Computed values

r2SCAN+rVV10 gives monoclinic C₂H₃CuN₄ (space group P2₁/c) a mean Bader charge (Cu) of 0.67 e, a mean Bader charge (C) of 1.30 e, a mean Bader charge (N) of -1.06 e and a mean Bader charge (H) of 0.32 e. r²SCAN predicts that orthorhombic CaGdCuS₃ (space group Cmcm) has a band centre from the valence band top (filled shells, S 3p) of -2.90 eV. r2SCAN+rVV10 predicts that R-3m PdCoO₂ (01-12) on top of Pnma LaYO₃ (100), fit 2 (remark: this method failed a lab check: work of separation) has a work of separation of 1.77 J/m². EAM (force field) gives cubic Ni₇Ag (space group Fm-3m) (keeping the Pd₇Ag lattice) a lowest optical phonon at the zone centre (negative if imaginary) of 40.13 cm⁻¹. r²SCAN gives orthorhombic ZrPtSi (space group Pnma) an elongation of the equilibrium shape of 1.03, a flatness of the equilibrium shape of 1.04, a share of the equilibrium shape on its main form of face of 30 %, a mean surface energy of the equilibrium shape of 2.031 J/m², a formation energy of a 5 nm particle of -0.972 eV per atom and a sphericity of the equilibrium shape of 0.94. r²SCAN predicts that β-PdZn (space group P4/mmm) has a permittivity at 633 nm (ε1) of -6.4 and a permittivity at 633 nm (ε2) of 10. r2SCAN+rVV10 predicts that Fm-3m Rh(110) on I-43d Bi4Si3O12(110) has a shortest distance across of 2.07 Å and an interface dipole of 0.12 eV. r²SCAN gives YNiGa5 (space group P4/mmm) an electron phonon coupling lambda of 0.48, a three lowest branches share of lambda of 31 %, a superconducting temperature of 0.82 K, a superconducting temperature anisotropic of 0.86 K, a superconducting temperature by McMillan's formula of 0.94 K and a superconducting temperature by Allen and Dynes formula of 0.96 K.